Simulation summary

Calculations on La4YSb5 in I4/m with HSE06 yield a bandgap calculated with spin–orbit coupling (SOC) of 0.00 eV.